Q: What does HSE06 give for InGa7O12 (P-1)?
A: The unit cell volume is 438.0 Å³ and the number of formula units Z is 2.

Task: estimate the PBEsol result for Ba2AsTaO6 (Fm-3m).
Answer: conventional cell volume 562.7 Å³ and number of formula units Z 4

Task: estimate the PBEsol result for InBAs2 (P3m1).
Answer: cell volume 80.66 Å³ and number of atoms in the cell 4

Task: estimate the HSE06+D3 result for orthorhombic BiTaO4.
Answer: cell volume V (Z = 4) 323.0 Å³

Q: What does PBEsol give for ordered ZnS0.5Se0.5 (Cm)?
A: The unit cell volume is 332.7 Å³ and the number of atoms in the cell is 16.

Q: What does rVV10 give for Sn2MnSe3S3 (Cm)?
A: The unit cell volume (18 atoms) is 425.9 Å³ and the volume per atom is 23.66 Å³.

Task: estimate the r2SCAN result for BaZnBi2 (I4/mmm).
Answer: cell volume V (Z = 4) 518.2 Å³

Q: What does PBE give for Pb2ZrTiO6 (P4mm)?
A: The unit cell volume (10 atoms) is 142.3 Å³.